Computed values

compound  space group  theory  remark  result
K2NiCl6  Fm-3m, cubic  r2SCAN+U+rVV10  -  field gradient Vzz (K) 0.00 ×10²¹ V/m²; field gradient Vzz (Ni) 0.00 ×10²¹ V/m²; field gradient Vzz (Cl) 26.7 ×10²¹ V/m²; field gradient's asymmetry (Cl) 0.00; quadrupole coupling size (Cl) 52.7 MHz; highest NQR line (Cl) 26.3 MHz
Zn2Ga5Al2  P-1, triclinic  r²SCAN  -  reflectance (450 nm) 85 %; reflectance (550 nm) 85 %; reflectance (633 nm) 83 %; reflectance (650 nm) 83 %
NiV2O6 (nickel metavanadate)  P21/c, monoclinic  r²SCAN  -  density 4.70 g/cm³; energy above competing phases 28 meV/atom; cohesive energy 5.67 eV/atom
Bi4O5Cl2  P21/c  r2SCAN+rVV10  -  volume 21.0 Å³/atom
CeNiAl  P-62m, hexagonal  r²SCAN  -  resistivity times mean free path along worst axis 53.7 ×10⁻¹⁶ Ω m²
MgO(100) (Fm-3m) on top of KZnF3(100) (Pm-3m)  -  r2SCAN+rVV10  -  work of separation 1.71 J/m²; shortest distance across 2.04 Å; interface dipole -0.494 eV
Co3O2(TeO3)  P-1  r2SCAN+U+rVV10  -  computed least direct gap 1.91 eV
IrAlSi6  R-3, rhombohedral  r²SCAN  -  volume 16.8 Å³/atom
La2GaSn8  P4/mmm, tetragonal  r²SCAN  -  states at the Fermi level 0.53 per eV per atom
CeNiB4  I4/mmm, tetragonal  r²SCAN  metallic, and in good metals electrons carry most of the heat  bulk over shear modulus 1.27; longitudinal sound speed 7.90 km/s; transverse sound speed 4.89 km/s; mean sound speed 5.40 km/s; Debye temperature 738 K; minimum lattice thermal conductivity 2.1 W/(m K)
ScRu6Al5  Immm, orthorhombic  r²SCAN  -  elastic constant (C11) 339 GPa; elastic constant (C12) 151 GPa; elastic constant (C13) 120 GPa; elastic constant (C22) 318 GPa; elastic constant (C23) 152 GPa; elastic constant (C33) 345 GPa
LiCeSbO  P4/nmm  r²SCAN  -  electrons per atom (filled shells, Sb 5p) 4.0; band centre from the Fermi level (filled shells, Sb 5p) -1.75 eV; electrons per atom (filled shells, O 2p) 4.6; band centre from the Fermi level (filled shells, O 2p) -4.72 eV